Computed values

Task: estimate the MACE-MPA-0 (machine-learned potential) result for Ge7 Si1 in P$\bar{4}$m2, no. 115.
Answer: cell volume V 183.3 Å³ and number of formula units Z 1

Q: What does MACE-MPA-0 (machine-learned potential) give for Na1 O3 Ru1 in R$\bar{3}$c, no. 167 (remark: not the ground state)?
A: The cell volume V (hexagonal axes, 30 atoms) is 335.6 Å³ and the volume per atom is 11.19 Å³.

Task: estimate the AM05 result for Ag1 Pd1 Zr1 in I4mm, no. 107.
Answer: cell volume V 104.8 Å³ and number of atoms in the cell 6

Q: What does r²SCAN+D3(BJ) give for Ca1 S5 Sn2 in Pmmn, no. 59?
A: The cell volume V is 428.2 Å³ and the number of atoms in the cell is 16.

Task: estimate the PBEsol result for Ga1 Rh1 Ru1 Sc1 in F$\bar{4}$3m, no. 216.
Answer: cell volume V 233.1 Å³ and number of atoms in the cell 16

Task: estimate the PBEsol result for Mo1 O5 Si1 in Amm2, no. 38.
Answer: cell volume V 157.4 Å³ and number of formula units Z 2

Task: estimate the PBE result for Cu6 Sb1 Sn1 in Pmm2, no. 25.
Answer: cell volume V (8 atoms) 118.7 Å³

Task: estimate the HSE06+D3 result for B3 Cd4 Lu1 O10 in Cm, no. 8.
Answer: cell volume V (Z = 2) 415.4 Å³

Q: What does vdW-DF-C09 give for Hg1 Se2 Te3 Zn4 in R3m, no. 160?
A: The cell volume V (hexagonal axes) is 832.4 Å³ and the number of formula units Z is 3.

Q: What does HSE06 give for Ca1 F6 Fe1 In1 in P312, no. 149?
A: The cell volume V is 165.4 Å³ and the number of atoms in the cell is 9.

Task: estimate the r²SCAN+D4 result for ordered Ba$_{2}$PI$_{0.5}$Br$_{0.5}$ in P2/m, no. 10.
Answer: cell volume V (8 atoms) 311.2 Å³

Q: What does rVV10 give for FeB-type LaSi in Pnma, no. 62?
A: The cell volume V is 209.0 Å³, the number of formula units Z is 4 and the volume per atom is 26.13 Å³.

Q: What does HISS+SOC give for Ca1 K2 O4 Pb1 in P2/m, no. 10?
A: The cell volume V (Z = 1) is 123.2 Å³.

Task: estimate the r²SCAN result for LiScC in P4/nmm.
Answer: cell volume V (Z = 2) 68.46 Å³

Task: estimate the r²SCAN result for Al1 Rh1 Ta1 in Pnma, no. 62.
Answer: cell volume V (12 atoms) 186.0 Å³ and volume per atom 15.50 Å³

Q: What does MACE-MPA-0 (machine-learned potential) give for Pb8 S7 Se1 in P2/m, no. 10?
A: The cell volume V is 442.0 Å³, the number of formula units Z is 1 and the volume per atom is 27.63 Å³.

Task: estimate the r²SCAN result for CdPbSb2As4P8 in Pnma.
Answer: cell volume V (Z = 4) 1617 Å³

Task: estimate the HSE06 result for K1 Sb1 Te2 in R3m, no. 160.
Answer: cell volume V (hexagonal axes) 428.8 Å³, number of atoms in the cell 12 and volume per atom 35.73 Å³

Task: estimate the r²SCAN result for YLi2Sn2 in P4/nmm (remark: doubtful: it relaxed to a cell whose proportions differ from the given one's by over 8%).
Answer: cell volume V 222.7 Å³, number of atoms in the cell 10 and volume per atom 22.27 Å³

Task: estimate the TM result for P1 S2 Se2 Tl1 in C2, no. 5.
Answer: cell volume V (Z = 2) 314.2 Å³

Q: What does r²SCAN give for Cd2 S1 Te1 in P3m1, no. 156?
A: The cell volume V is 120.4 Å³ and the number of formula units Z is 1.

Task: estimate the r²SCANh result for As7 Ir1 Mg16 N24 in Pm, no. 6.
Answer: cell volume V (Z = 1) 576.0 Å³

Task: estimate the PBEsol result for La3 O9 Sc1 Ti2 in P4/mmm, no. 123.
Answer: cell volume V 184.3 Å³ and number of formula units Z 1

Q: What does MACE-MPA-0 (machine-learned potential) give for Ca1 Cr1 Lu2 O6 in R$\bar{3}$, no. 148?
A: The cell volume V (hexagonal axes, 30 atoms) is 384.0 Å³.

Task: estimate the optB86b-vdW result for SrPbWO6 in P312.
Answer: cell volume V 137.3 Å³ and number of atoms in the cell 9

Q: What does SevenNet-0 (machine-learned potential) give for Ir5 La1 in P6/mmm, no. 191?
A: The cell volume V (6 atoms) is 109.1 Å³.

Q: What does PBEsol give for ordered Mg$_{0.5}$Cd$_{0.5}$Te in P3m1, no. 156?
A: The cell volume V (4 atoms) is 135.3 Å³.

Task: estimate the r²SCAN result for Li32 O64 Ru1 Ta31 in Amm2, no. 38.
Answer: cell volume V 2432 Å³ and number of formula units Z 2

Task: estimate the EAM (force field) result for Ag2 Cu3 in P4/nmm, no. 129 (remark: doubtful: it relaxed to a cell whose proportions differ from the given one's by over 8%).
Answer: cell volume V 139.0 Å³ and number of formula units Z 2

Task: estimate the r²SCAN result for N4 O1 Sn2 Zn3 in Cc, no. 9.
Answer: cell volume V 528.4 Å³ and number of formula units Z 4

Q: What does HSE06 give for Pb5STe4 in R-3m?
A: The cell volume V (hexagonal axes, 30 atoms) is 984.8 Å³ and the volume per atom is 32.83 Å³.

Q: What does HSE06 give for Mg2 N1 Sc1 in R$\bar{3}$m, no. 166?
A: The cell volume V (hexagonal axes) is 211.9 Å³ and the number of atoms in the cell is 12.